Calculated properties

monoclinic Mo<sub>2</sub>Nb<sub>2</sub>C<sub>3</sub> (space group C2/m) was studied in DFT (r2SCAN), where its ħω_p equals 4.05 eV, its rms band velocity at the Fermi level equals 3.93 ×10⁵ m/s, its product of resistivity and mean free path equals 13.5 ×10⁻¹⁶ Ω m², its plasma frequency along the direction where it is lowest equals 3.29 eV, its maximum plasma frequency equals 4.43 eV and its electrical resistivity times electron mean free path (ρ·λ) for transport along the best axis equals 11.6 ×10⁻¹⁶ Ω m².

monoclinic NiMg<sub>11</sub>Sr (space group C2/m) was studied in DFT (r2SCAN), where its ħω_p equals 4.56 eV, its rms band velocity at the Fermi level equals 5.64 ×10⁵ m/s, its product of resistivity and mean free path equals 14.7 ×10⁻¹⁶ Ω m², its plasma frequency along the direction where it is lowest equals 4.33 eV, its maximum plasma frequency equals 4.83 eV and its electrical resistivity times electron mean free path (ρ·λ) for transport along the best axis equals 13.7 ×10⁻¹⁶ Ω m².

Within DFT (r2SCAN), tetragonal CoFeLaAs<sub>2</sub> (space group I-4m2) is found to have a ħω_p of 2.43 eV, an rms band velocity at the Fermi level of 2.97 ×10⁵ m/s, a product of resistivity and mean free path of 26.5 ×10⁻¹⁶ Ω m², a plasma frequency along the direction where it is lowest of 2.19 eV, a maximum plasma frequency of 2.84 eV and an electrical resistivity times electron mean free path (ρ·λ) for transport along the best axis of 21.1 ×10⁻¹⁶ Ω m².

rhombohedral Sn<sub>2</sub>Ti<sub>5</sub>C<sub>3</sub> (space group R-3m) was studied in DFT (r2SCAN), where its ħω_p equals 4.03 eV, its rms band velocity at the Fermi level equals 5.08 ×10⁵ m/s, its product of resistivity and mean free path equals 16.4 ×10⁻¹⁶ Ω m², its plasma frequency along the direction where it is lowest equals 2.43 eV, its maximum plasma frequency equals 4.63 eV and its electrical resistivity times electron mean free path (ρ·λ) for transport along the best axis equals 12.6 ×10⁻¹⁶ Ω m².

hexagonal Ir<sub>3</sub>GdB<sub>2</sub> (space group P6/mmm) was studied in DFT (r2SCAN), where its ħω_p equals 4.00 eV, its rms band velocity at the Fermi level equals 7.74 ×10⁵ m/s, its product of resistivity and mean free path equals 25.2 ×10⁻¹⁶ Ω m², its plasma frequency along the direction where it is lowest equals 3.81 eV, its maximum plasma frequency equals 4.35 eV and its electrical resistivity times electron mean free path (ρ·λ) for transport along the best axis equals 24.3 ×10⁻¹⁶ Ω m².

Within DFT (r2SCAN), cubic Pb<sub>6</sub>Ba<sub>2</sub>Li (space group Fm-3m) is found to have a ħω_p of 2.96 eV, an rms band velocity at the Fermi level of 6.06 ×10⁵ m/s and a product of resistivity and mean free path of 35.8 ×10⁻¹⁶ Ω m².

Within DFT (r2SCAN), tetragonal AlAgPd<sub>4</sub> (space group P4/mmm) is found to have a ħω_p of 6.43 eV, an rms band velocity at the Fermi level of 7.62 ×10⁵ m/s, a product of resistivity and mean free path of 9.69 ×10⁻¹⁶ Ω m², a plasma frequency along the direction where it is lowest of 6.17 eV, a maximum plasma frequency of 6.56 eV and an electrical resistivity times electron mean free path (ρ·λ) for transport along the best axis of 8.63 ×10⁻¹⁶ Ω m².

Within DFT (r2SCAN), Zr3Co2Si4 (space group C2/m) is found to have a ħω_p of 1.76 eV, an rms band velocity at the Fermi level of 2.54 ×10⁵ m/s, a product of resistivity and mean free path of 43.1 ×10⁻¹⁶ Ω m², a plasma frequency along the direction where it is lowest of 1.48 eV, a maximum plasma frequency of 1.91 eV and an electrical resistivity times electron mean free path (ρ·λ) for transport along the best axis of 38.6 ×10⁻¹⁶ Ω m².

Within DFT (r2SCAN), orthorhombic Pt<sub>5</sub>Mg<sub>3</sub> (space group Pbam) is found to have a ħω_p of 4.14 eV, an rms band velocity at the Fermi level of 4.60 ×10⁵ m/s, a product of resistivity and mean free path of 14.6 ×10⁻¹⁶ Ω m², a plasma frequency along the direction where it is lowest of 3.96 eV, a maximum plasma frequency of 4.39 eV and an electrical resistivity times electron mean free path (ρ·λ) for transport along the best axis of 12.6 ×10⁻¹⁶ Ω m².

Within DFT (r2SCAN), La3Rh7Cu2 (space group R-3m) is found to have a ħω_p of 2.84 eV, an rms band velocity at the Fermi level of 2.91 ×10⁵ m/s, a product of resistivity and mean free path of 19.1 ×10⁻¹⁶ Ω m², a plasma frequency along the direction where it is lowest of 1.79 eV, a maximum plasma frequency of 3.24 eV and an electrical resistivity times electron mean free path (ρ·λ) for transport along the best axis of 15.1 ×10⁻¹⁶ Ω m².

Within DFT (r2SCAN), tetragonal GaZnCoMn (space group I-42m) is found to have a ħω_p of 3.30 eV, an rms band velocity at the Fermi level of 4.00 ×10⁵ m/s, a product of resistivity and mean free path of 20.6 ×10⁻¹⁶ Ω m², a plasma frequency along the direction where it is lowest of 2.80 eV, a maximum plasma frequency of 3.53 eV and an electrical resistivity times electron mean free path (ρ·λ) for transport along the best axis of 18.9 ×10⁻¹⁶ Ω m².

monoclinic Zn<sub>2</sub>Mg<sub>2</sub>Y<sub>3</sub> (space group C2/m) was studied in DFT (r2SCAN), where its ħω_p equals 3.03 eV, its rms band velocity at the Fermi level equals 3.23 ×10⁵ m/s, its product of resistivity and mean free path equals 18.4 ×10⁻¹⁶ Ω m², its plasma frequency along the direction where it is lowest equals 2.73 eV, its maximum plasma frequency equals 3.53 eV and its electrical resistivity times electron mean free path (ρ·λ) for transport along the best axis equals 14.3 ×10⁻¹⁶ Ω m².

Within DFT (r2SCAN), tetragonal AuRhBaP (space group P4/nmm) is found to have a ħω_p of 4.01 eV, an rms band velocity at the Fermi level of 5.36 ×10⁵ m/s, a product of resistivity and mean free path of 19.2 ×10⁻¹⁶ Ω m², a plasma frequency along the direction where it is lowest of 1.85 eV, a maximum plasma frequency of 4.73 eV and an electrical resistivity times electron mean free path (ρ·λ) for transport along the best axis of 14.6 ×10⁻¹⁶ Ω m².

Within DFT (r2SCAN), Fe6RhPd12 (space group R-3) is found to have a ħω_p of 4.59 eV, an rms band velocity at the Fermi level of 4.20 ×10⁵ m/s, a product of resistivity and mean free path of 14.4 ×10⁻¹⁶ Ω m², a plasma frequency along the direction where it is lowest of 4.38 eV, a maximum plasma frequency of 4.97 eV and an electrical resistivity times electron mean free path (ρ·λ) for transport along the best axis of 11.6 ×10⁻¹⁶ Ω m².

Within DFT (r2SCAN), cubic NpH<sub>2</sub> (space group Fm-3m) is found to have a ħω_p of 2.50 eV and an rms band velocity at the Fermi level of 3.35 ×10⁵ m/s.

Ba2SrGaO (space group P4/mmm) was studied in r2SCAN+rVV10, where its ħω_p equals 1.91 eV, its rms band velocity at the Fermi level equals 3.56 ×10⁵ m/s, its product of resistivity and mean free path equals 49.7 ×10⁻¹⁶ Ω m², its plasma frequency along the direction where it is lowest equals 1.80 eV, its maximum plasma frequency equals 2.12 eV and its electrical resistivity times electron mean free path (ρ·λ) for transport along the best axis equals 40.3 ×10⁻¹⁶ Ω m².

Within DFT (r2SCAN), La4RhIn3 (space group P4/mmm) is found to have a ħω_p of 3.39 eV, an rms band velocity at the Fermi level of 4.05 ×10⁵ m/s, a product of resistivity and mean free path of 19.1 ×10⁻¹⁶ Ω m², a plasma frequency along the direction where it is lowest of 2.36 eV, a maximum plasma frequency of 3.80 eV and an electrical resistivity times electron mean free path (ρ·λ) for transport along the best axis of 15.3 ×10⁻¹⁶ Ω m².

monoclinic Co<sub>3</sub>MnB<sub>4</sub> (space group Pm) was studied in DFT (r2SCAN), where its ħω_p equals 2.38 eV, its rms band velocity at the Fermi level equals 1.96 ×10⁵ m/s, its product of resistivity and mean free path equals 18.5 ×10⁻¹⁶ Ω m², its plasma frequency along the direction where it is lowest equals 2.11 eV, its maximum plasma frequency equals 2.55 eV and its electrical resistivity times electron mean free path (ρ·λ) for transport along the best axis equals 16.8 ×10⁻¹⁶ Ω m².

Sr2Ag7Al12 (space group P-6) was studied in DFT (r2SCAN), where its ħω_p equals 3.72 eV, its rms band velocity at the Fermi level equals 5.39 ×10⁵ m/s, its product of resistivity and mean free path equals 20.9 ×10⁻¹⁶ Ω m², its plasma frequency along the direction where it is lowest equals 3.05 eV, its maximum plasma frequency equals 4.78 eV and its electrical resistivity times electron mean free path (ρ·λ) for transport along the best axis equals 12.9 ×10⁻¹⁶ Ω m².

BaHg (space group Pm-3m) was studied in DFT (r2SCAN), where its ħω_p equals 5.00 eV, its rms band velocity at the Fermi level equals 7.09 ×10⁵ m/s and its product of resistivity and mean free path equals 14.4 ×10⁻¹⁶ Ω m².

Sn4AsTe2S (space group P2/m) was studied in r2SCAN+rVV10, where its ħω_p equals 4.15 eV, its rms band velocity at the Fermi level equals 7.33 ×10⁵ m/s, its product of resistivity and mean free path equals 22.7 ×10⁻¹⁶ Ω m², its plasma frequency along the direction where it is lowest equals 3.99 eV, its maximum plasma frequency equals 4.27 eV and its electrical resistivity times electron mean free path (ρ·λ) for transport along the best axis equals 21.2 ×10⁻¹⁶ Ω m².

tetragonal Bi<sub>2</sub>NiY (space group P4/nmm) was studied in DFT (r2SCAN), where its ħω_p equals 4.36 eV, its rms band velocity at the Fermi level equals 5.62 ×10⁵ m/s, its product of resistivity and mean free path equals 16.5 ×10⁻¹⁶ Ω m², its plasma frequency along the direction where it is lowest equals 2.71 eV, its maximum plasma frequency equals 4.99 eV and its electrical resistivity times electron mean free path (ρ·λ) for transport along the best axis equals 13.0 ×10⁻¹⁶ Ω m².

Within DFT (r2SCAN), TiTaInC (space group P-3m1) is found to have a ħω_p of 2.87 eV, an rms band velocity at the Fermi level of 4.04 ×10⁵ m/s, a product of resistivity and mean free path of 25.5 ×10⁻¹⁶ Ω m², a plasma frequency along the direction where it is lowest of 1.29 eV, a maximum plasma frequency of 3.39 eV and an electrical resistivity times electron mean free path (ρ·λ) for transport along the best axis of 18.2 ×10⁻¹⁶ Ω m².

monoclinic Ra<sub>5</sub>GeBr<sub>5</sub> (space group C2/m) was studied in r2SCAN+rVV10, where its ħω_p equals 1.97 eV, its rms band velocity at the Fermi level equals 4.30 ×10⁵ m/s, its product of resistivity and mean free path equals 56.2 ×10⁻¹⁶ Ω m², its plasma frequency along the direction where it is lowest equals 1.60 eV, its maximum plasma frequency equals 2.24 eV and its electrical resistivity times electron mean free path (ρ·λ) for transport along the best axis equals 44.7 ×10⁻¹⁶ Ω m².